MgGa2GeN4 [#121]
functional: GW (G0W0@r2SCAN)
calculated least direct gap: 3.79 eV
quasiparticle weight at valence top: 0.78
quasiparticle weight at conduction bottom: 0.82
calculated band gap with spin-orbit coupling: 3.79 eV
calculated least direct gap with spin-orbit coupling: 3.79 eV

MnZr2S4 [#8]
functional: DFT (r2SCAN)
shear modulus: 25.3 GPa
Young's modulus: 66.6 GPa
Poisson ratio: 0.31
density: 4.16 g/cm³
hydrostatic bulk modulus: 58.3 GPa
universal anisotropy index: 2.0